crystal, symmetry, functional, result
YCu4Si2, "P42/mnm, no. 136", r²SCAN, unit cell volume 200.9 Å³; number of atoms in the cell 14
simple cubic germanium, "Pm-3m, no. 221", PW91, volume of the conventional unit cell 19.98 Å³; number of atoms in the cell 1
CoCu, "P-6m2, no. 187", r²SCAN, unit cell volume 22.52 Å³; number of formula units Z 1; volume per atom 11.26 Å³
Ta2BeGe2, "P4/mbm, no. 127", PBEsol, conventional cell volume (Z = 2) 151.5 Å³
Sc2Al3InN6, "C2/m, no. 12", PET-MAD-S 1.6 (machine-learned potential), conventional cell volume (Z = 2) 244.3 Å³
MgZn5B2N6, I4/mmm, PBEsol, unit cell volume 287.7 Å³; number of formula units Z 2; volume per atom 10.27 Å³
beta-tin Si, I41/amd, PBEsol, volume of the unit cell 60.13 Å³; number of atoms in the cell 4
CaZnPH, "P63mc, no. 186", r2SCAN+rVV10, unit cell volume 131.3 Å³; number of atoms in the cell 8
B1 tantalum carbide, -, PBEsol, unit cell volume (Z = 4) 87.72 Å³; volume per atom 10.97 Å³
Cu4TeSe, P3m1, r²SCAN, unit cell volume (6 atoms) 109.4 Å³; volume per atom 18.23 Å³
Ga2Se2S, "P1, no. 1", PET-MAD-S 1.6+D3(BJ) (machine-learned potential), cell volume 233.7 Å³; number of atoms in the cell 10
LaAu2CdGa2, P-3m1, PBEsol, unit cell volume 123.1 Å³; number of formula units Z 1